## Mg4AuIn (Pmmm)
r2SCAN results
volume of the unit cell (6 atoms): 133.2 Å³

## WRh2Al (P4/mmm)
LDA results
volume of the conventional unit cell: 54.18 Å³
number of formula units Z: 1
volume per atom: 13.54 Å³

## CuGaTe2 (I4/mcm)
PET-MAD-S 1.6 (machine-learned potential) results
unit-cell volume: 385.9 Å³
number of atoms in the cell: 16
volume per atom: 24.12 Å³

## PdTe2 (Pnnm)
PBEsol results
unit cell volume (Z = 2): 149.5 Å³

## GaAlAsSb (Pmm2)
PBEsol results
conventional cell volume: 103.2 Å³
number of atoms in the cell: 4
volume per atom: 25.81 Å³

## Pt5Zn3 (R-3m)
r2SCAN results
cell volume (hexagonal axes): 350.7 Å³
number of atoms in the cell: 24

## BaAg2Sb2 (P4/nmm)
r2SCAN results
cell volume (10 atoms): 273.0 Å³

## K2LiTiAs2 (Ibam)
r2SCAN+rVV10 results
cell volume V (Z = 4): 604.3 Å³

## ZnPdV2O6 (C2/m)
r2SCAN+U results
cell volume: 1848 Å³
number of formula units Z: 16

## LaSI (Pbca)
HSE06+D3 results
conventional cell volume (24 atoms): 727.7 Å³
volume per atom: 30.32 Å³

## Zn2HgS3 (Cmc21)
r2SCAN results
volume of the unit cell (24 atoms): 515.2 Å³

## WHfTe4 (P-6m2)
rev-vdW-DF2 results
cell volume (6 atoms): 165.2 Å³

## Sc2Fe2Ge3 (Cmcm)
PET-OMat-S (machine-learned potential) results
volume of the unit cell (28 atoms): 460.0 Å³

## Hg7InS6Cl5 (P-1)
PBE+D3 results
unit cell volume: 967.9 Å³
number of formula units Z: 2

## Ag2CdGeS2Te2 (Fmm2)
HSE06 results
unit cell volume (Z = 4): 882.8 Å³
volume per atom: 27.59 Å³

## PbSb2O6-type CaSb2O6 (P-31m)
PBEsol results
volume of the conventional unit cell (9 atoms): 120.9 Å³